Simulation summary

Compound	Symmetry	Functional	Result
TlScOF2	P4/mmm	r2SCAN	volume of the unit cell (5 atoms) 73.35 Å³; volume per atom 14.67 Å³
Zr5Ga4	P63/mcm	r2SCAN+rVV10	volume of the unit cell 346.7 Å³; number of atoms in the cell 18